Calculated properties

At the r2SCAN meta-GGA level, tetragonal dinickel germanide (Ni₂Ge) (space group P4/nmm) shows a formation energy with respect to competing phases of 25 meV per atom and a density of states at the Fermi level of 0.26 per eV per atom.